Simulation summary

With GGA-PBE, we obtain for Sr3BrCl2F3 [C2/m] a mean atomic volume of 21.2 Å³/atom.